Calculations on Al2AsSb in P-4m2 with PET-MAD-S 1.6+D3(BJ) (machine-learned potential) yield a volume of the conventional unit cell of 102.9 Å³, a number of formula units Z of 1 and a volume per atom of 25.73 Å³.
Calculations on 3R-tantalum diselenide with rVV10 yield a unit-cell volume (hexagonal axes) of 205.8 Å³, a number of formula units Z of 3 and a volume per atom of 22.87 Å³.
Calculations on In5P2As3 in R3m with PBE yield a volume of the conventional unit cell (hexagonal axes) of 848.5 Å³ and a number of formula units Z of 3.
Calculations on monoclinic S4TaZr in P2/m with PBE+D3(BJ) yield a conventional cell volume (Z = 1) of 119.5 Å³.
With r²SCAN+rVV10, we obtain for tetragonal KLaNaNbO5 in P4/nmm a unit cell volume of 274.1 Å³ and a number of atoms in the cell of 18.
Calculations on orthorhombic AlCLi in Pnma with r2SCAN yield a cell volume V (12 atoms) of 119.9 Å³ and a volume per atom of 9.990 Å³.
With PBE, we obtain for tetragonal Br3CsYb in P4/mbm a unit cell volume (10 atoms) of 383.6 Å³ and a volume per atom of 38.36 Å³.
With HSE03, we obtain for orthorhombic ordered Ga0.25In0.75As in Pmn2_1 a cell volume V of 433.8 Å³ and a number of atoms in the cell of 16.